* Sr2AgCuSe2F2 (P-4m2): DFT (r2SCAN) (remark: has imaginary modes; without LO-TO splitting) maximum zone-center phonon frequency (no LO-TO splitting) 294 cm⁻¹
* In$_2$O$_3$ (100) covered by Cr$_2$AlC (0001): r2SCAN+rVV10 with HSE06 band edges (remark: this method failed a lab check: a barrier's change between two metals on one substrate) Schottky barrier to the conduction band 0.05 eV, Schottky barrier to the valence band 2.55 eV
* Al$_2$V$_2$Ti (P4/mbm, tetragonal): DFT (r2SCAN) calculated band gap 0.0 eV
* Ti2IrPdCu2In2 (P-4m2): DFT (r2SCAN) mean atomic volume 16 Å³/atom
* CrTaB$_2$ (Cmcm, orthorhombic): DFT (r2SCAN) mean atomic volume 10 Å³/atom
* AcSbF$_8$ (P2$_1$/m, monoclinic): DFT (r2SCAN) E_above_hull 0.0 meV per atom, cohesive energy per atom 4.60 eV per atom, density 5.06 g/cm3, SOC-corrected formation energy -3.279 eV per atom
* Al$_8$TiLa$_3$ (R3m, rhombohedral): DFT (r2SCAN) shear modulus G 44.6 GPa, Young's modulus of elasticity 111 GPa, ν 0.25, density 4.47 g/cm3, K 73.6 GPa, universal anisotropic index 0.06
* TiO$_2$ (P3$_1$21, trigonal): DFT (r2SCAN) shear modulus G 10.6 GPa, Young's modulus of elasticity 21.4 GPa, ν 0.01, density 2.46 g/cm3, K 7.3 GPa, universal anisotropic index 3.4; vs measured: TiO2 (phase not stated): Young's modulus = 290 GPa (ceramic), density = 4170 kg/m³, or 4.17 g/cm³ (rhombic form); TiO2 (rutile, P42/mnm): shear modulus = 113.6 GPa (298 K), Poisson's ratio = 0.278 (single crystal, 298 K, Hill average from single-crystal constants, ultrasonic pulse), bulk modulus = 206 GPa
* SnMgNd (I4/mmm, tetragonal): DFT (r2SCAN) total DOS at the Fermi energy calculated with SOC 0.39 per eV per atom
* CoAsS (P2$_1$3, cubic), mobile holes (h⁺): r2SCAN + spin-orbit coupling (remark: The undoped crystal's own electrons and holes change the coefficient by 10 μV/K or more up to 10¹⁸ per cm³ at 900 K, and the second set's often at heavier doping and lower temperature too. Those values hang on the gap, and on giving electrons and holes the same relaxation time. r2SCAN usually makes a gap too narrow. HSE06 gives these bands a gap of 1.72 eV) thermoelectric power (TEP) at 300 K with doping of 1e+18 per cubic centimetre 602 uV/K, thermoelectric power (TEP) at 300 K with doping of 1e+19 per cubic centimetre 405 uV/K, thermoelectric power (TEP) at 300 K with doping of 1e+20 per cubic centimetre 222 uV/K, thermoelectric power (TEP) at 300 K with doping of 1e+21 per cubic centimetre 79 uV/K
* AmEr$_3$S$_6$ (P2$_1$/m, monoclinic): DFT (r2SCAN) mean atoms-in-molecules (AIM) charge on Er 1.98 e, mean atoms-in-molecules (AIM) charge on Am 1.78 e, mean atoms-in-molecules (AIM) charge on S -1.29 e
* Cs4HgAs2 (R-3m): r2SCAN+rVV10 shifted to the HSE06 gap calculated absorption edge offset above E$_g$ 0.72 eV, direct absorption edge (α = 10 μm⁻¹) 2.36 eV, 589 nm absorption coefficient due to k-conserving transitions 2.2 per μm, ideal PCE at 0.5 μm absorber thickness (direct transitions only) 13.4 %
* V$_4$WTa$_5$ (P4/mmm, tetragonal): DFT (PBEsol) average DOS within approximately ±0.2 eV of the Fermi level 1.479 states/eV per atom
* AlGaSb$_2$ (Cm, monoclinic): DFT (r2SCAN) average DOS within approximately ±0.2 eV of the Fermi level 0.363 states/eV per atom, average electron speed at the Fermi level 9.830 10⁵ m/s
* NiV2Se4 (P-3m1): r2SCAN+rVV10 ratio of bulk modulus to shear modulus 1.95, longitudinal acoustic velocity 3.68 km s⁻¹, speed of sound (transverse waves) 2.03 km s⁻¹, mean sound speed 2.26 km s⁻¹, Debye characteristic temperature 253 K, κ$_{min}$ 0.61 W/m·K
* V$_4$CP$_2$N (P-3m1, trigonal): DFT (r2SCAN) ΔH$_f$ -0.9 eV per atom